DFT results

cubic Ag1 Cs2 I6 Y1 [#225] was studied in r²SCAN+rVV10, where its electric field gradient (EFG) Vzz at cesium nuclei equals 0.00 ×10²¹ V/m², its electric field gradient (EFG) Vzz at silver nuclei equals 0.00 ×10²¹ V/m², its electric field gradient (EFG) Vzz at yttrium nuclei equals 0.00 ×10²¹ V/m², its electric field gradient (EFG) Vzz at iodine nuclei equals 21.9 ×10²¹ V/m², its EFG asymmetry parameter η at the I site equals 0.00 and its magnitude of e²qQ/h at the I site equals 364 MHz.
Within r2SCAN, tetragonal Ga1 Mn1 Ru1 V1 [#99] is found to have an electric field gradient (EFG) Vzz at gallium nuclei of -4.18 ×10²¹ V/m², an EFG asymmetry parameter η at the Ga site of 0.00, a magnitude of e²qQ/h at the Ga site of 17.3 MHz and a maximum gallium nuclear quadrupole resonance (NQR) frequency of 8.64 MHz.
Within r2SCAN, monoclinic O8 P2 Ta1 Tl1 [#12] is found to have an electric field gradient (EFG) Vzz at phosphorus nuclei of -5.53 ×10²¹ V/m² and an EFG asymmetry parameter η at the P site of 0.14.
Within r2SCAN, orthorhombic Fe1 Mg14 Y1 [#38] is found to have an electric field gradient (EFG) Vzz at yttrium nuclei of 4.08 ×10²¹ V/m² and an EFG asymmetry parameter η at the Y site of 0.94.